Simulation summary

CoAl5(BO3)6 (space group #2), temperature: 300 by DFT-HSE06 → lattice contribution to the thermal conductivity at room temperature, maximum over all directions (Boltzmann transport, HSE06) 34.97 W m⁻¹ K⁻¹, average isotopically pure lattice thermal conductivity at room temperature (BTE, HSE06) 33.48 W m⁻¹ K⁻¹, four-phonon scattering rate normalized to the total rate for heat-carrying phonons at room temperature (BTE at the HSE06 level) 2.2 %, Λ_50 at room temperature (phonon BTE, HSE06) 53.4 nm, phonon thermal conductivity along a at room temperature from the BTE with HSE06 force constants 34.58 W m⁻¹ K⁻¹, BTE-calculated LTC along the b axis at room temperature using HSE06 34.95 W m⁻¹ K⁻¹
Mn3Ta2O8 (space group #88) by r²SCAN+U and HSE06 → ν of the strongest IR band 524 cm-1, infrared intensity I_IR of the strongest IR-active phonon 1484 km/mol, total intensity of the IR-active modes 14635 km/mol, highest polar LO phonon frequency 828 cm-1
Mo2Pd6Pt (space group C2/m) by DFT-r2SCAN → imaginary part of the interband dielectric function at 0.5 eV 124, imaginary part of the interband dielectric function at 0.75 eV 85, imaginary part of the interband dielectric function at 1 eV 63, imaginary part of the interband dielectric function at 1.25 eV 51, imaginary part of the interband dielectric function at 1.5 eV 43, imaginary part of the interband dielectric function at 2 eV 40
MoRu12 (space group #204) by PET-OMat-S (machine-learned potential) → average volume per atom 14.4 A^3/atom
dirubidium carbonate (Rb2CO3) (space group #14) by PBE0 → heat of formation -1.80 eV atom⁻¹ [experiment: formation enthalpy -273.22 kcal/mol, or -1.9747 eV/atom (298 K)]
Ca8Rh (space group #225) by DFT-HSE06 → heat of formation -0.15 eV atom⁻¹
Ta3Nb2V (space group #12) by DFT-r2SCAN → magnetic moment per atom 0.00 μB/atom
Y5CoRh4 (space group #123) by DFT-r2SCAN → average volume per atom 19.9 A^3/atom
Cu2CdSiSe3S (space group #8) by HSE06+D3 → magnetic moment per atom 0.00 μB/atom
K2Ag2NiCl6 (space group C2/m) by r²SCAN+U+rVV10 → electron mass 14° off the [101] direction 5.6 m₀, effective mass of electrons along the crystallographic b axis 8.3 m₀
La2IrAu (space group #11) by DFT-r2SCAN → bare plasma frequency ω_pl 3.79 eV, r.m.s. Fermi speed 4.54 ×10⁵ m/s, bulk resistivity × electron mean free path 16.9 ×10⁻¹⁶ Ω m², lowest free-carrier plasma energy 3.38 eV, Drude plasma energy (maximum over directions) 4.10 eV, ρλ along the most favorable axis 14.1 ×10⁻¹⁶ Ω m²
SrY2ZnO5 (space group Pna21) by r²SCAN+rVV10 → magnetic moment per atom 0.00 μB/atom
MgV6P4 (space group #187) by DFT-r2SCAN → average volume per atom 13.7 A^3/atom
CoRu (space group #51) by DFT-r2SCAN → Co–Co nearest-neighbor distance 2.53 Å, d_NN(Co–Ru) 2.54 Å
Al(001) on LiF(001) (rock salt structure) by r²SCAN+rVV10 (remark: this method failed a lab check: a work of adhesion's change between two substrates) → W_sep 0.19 J/m^2, min(W_sep, 2γ_metal) 0.19 J/m^2, contact angle 147 °
CoNi2AuN (space group #123) by DFT-r2SCAN → absorption cross section per unit volume of a small sphere in water from 400 to 700 nm 16 μm²/μm³, absorption cross section per unit volume of a small sphere in water from 700 to 1350 nm 6.5 μm²/μm³